{"compound": "tetragonal NiTeO4", "space_group": "I41md", "method": "PBE+U", "net magnetic moment μ [μB per atom]": 0.0}
{"compound": "Cu2TeS3", "space_group": "P31m", "method": "r²SCAN+rVV10", "net magnetic moment μ [μB per atom]": 0.0}
{"compound": "rhombohedral LiInO2 (lithium indate)", "space_group": "R-3m", "method": "r2SCAN", "net magnetic moment μ [μB per atom]": 0.0}
{"compound": "RbZnF3", "space_group": "P63/mmc", "method": "r2SCAN", "net magnetic moment μ [μB per atom]": 0.0}
{"compound": "monoclinic Zr2Te3Br", "space_group": "P21/m", "method": "r²SCAN+rVV10", "net magnetic moment μ [μB per atom]": 0.0}
{"compound": "orthorhombic Sr3Ga2N4", "space_group": "Pnna", "method": "r2SCAN", "net magnetic moment μ [μB per atom]": 0.0}
{"compound": "B2 HoRh", "method": "PBE", "remark": "4f moments left out", "net magnetic moment μ [μB per atom]": 0.0}
{"compound": "monoclinic AgPb2Br5", "space_group": "C2/c", "method": "r²SCAN+rVV10", "net magnetic moment μ [μB per atom]": 0.0}
{"compound": "tetragonal Li4Cu2SbAs", "space_group": "I-42d", "method": "r2SCAN", "net magnetic moment μ [μB per atom]": 0.0}
{"compound": "tetragonal LuCu2BS4", "space_group": "I-42m", "method": "HSEsol", "net magnetic moment μ [μB per atom]": 0.0}
{"compound": "cubic Mg4As2Se", "space_group": "Fd-3m", "method": "r²SCAN+rVV10", "net magnetic moment μ [μB per atom]": 0.0}
{"compound": "KNaAl2Se4", "space_group": "P4/mcc", "method": "r²SCAN+rVV10", "net magnetic moment μ [μB per atom]": 0.0}
{"compound": "orthorhombic KFeF3 (potassium iron trifluoride)", "space_group": "Ibam", "method": "r²SCAN+U", "net magnetic moment μ [μB per atom]": 0.0}
{"compound": "rhombohedral Mo3Re2C4", "space_group": "R3m", "method": "r2SCAN", "net magnetic moment μ [μB per atom]": 0.0}
{"compound": "monoclinic Ni3MoO6", "space_group": "C2", "method": "r²SCAN+U", "remark": "the magnetic order is undecided", "net magnetic moment μ [μB per atom]": 0.2}
{"compound": "UMn6Sn6", "space_group": "P6/mmm", "method": "r²SCAN+rVV10", "net magnetic moment μ [μB per atom]": 1.3}
{"compound": "tetragonal CsInPo2", "space_group": "I4/mcm", "method": "r²SCAN+rVV10", "net magnetic moment μ [μB per atom]": 0.0}
{"compound": "orthorhombic Li3MgCuN2", "space_group": "Imma", "method": "HSE06", "net magnetic moment μ [μB per atom]": 0.0}
{"compound": "tetragonal Mg2IrPt2Zn", "space_group": "P4/mmm", "method": "r2SCAN", "net magnetic moment μ [μB per atom]": 0.0}
{"compound": "tetragonal YV4Fe8", "space_group": "I4/mmm", "method": "r2SCAN", "net magnetic moment μ [μB per atom]": 0.8}
{"compound": "orthorhombic LiSrAlAs2", "space_group": "Pmc21", "method": "r2SCAN", "net magnetic moment μ [μB per atom]": 0.0}
{"compound": "cubic Cs2HgI4 (cesium tetraiodomercurate(II))", "space_group": "Fd-3m", "method": "r²SCAN+rVV10", "net magnetic moment μ [μB per atom]": 0.0}
{"compound": "PtIn2", "space_group": "I4/mcm", "method": "PBE", "net magnetic moment μ [μB per atom]": 0.0}
{"compound": "orthorhombic KBa3Nd2Zn12", "space_group": "Imm2", "method": "r2SCAN", "remark": "4f moments left out", "net magnetic moment μ [μB per atom]": 0.0}
{"compound": "monoclinic Ba2AcN2Cl", "space_group": "Cm", "method": "r²SCAN+rVV10", "net magnetic moment μ [μB per atom]": 0.0}
{"compound": "orthorhombic RaSiN2", "space_group": "Cmce", "method": "r2SCAN", "net magnetic moment μ [μB per atom]": 0.0}
{"compound": "ZrGeO4", "space_group": "I41/amd", "method": "PBEsol", "net magnetic moment μ [μB per atom]": 0.0}
{"compound": "tetragonal RbRhAs", "space_group": "P4/nmm", "method": "r²SCAN+rVV10", "net magnetic moment μ [μB per atom]": 0.0}
{"compound": "Li2MnBr6", "space_group": "P-31m", "method": "r²SCAN+U", "net magnetic moment μ [μB per atom]": 0.3}
{"compound": "monoclinic AgCuSe (silver copper selenide)", "space_group": "C2/m", "method": "r²SCAN+rVV10", "net magnetic moment μ [μB per atom]": 0.0}
{"compound": "trigonal NiAgSn2", "space_group": "P-3m1", "method": "r2SCAN", "net magnetic moment μ [μB per atom]": 0.0}
{"compound": "rhombohedral BaZr6S8", "space_group": "R-3", "method": "PBE", "net magnetic moment μ [μB per atom]": 0.0}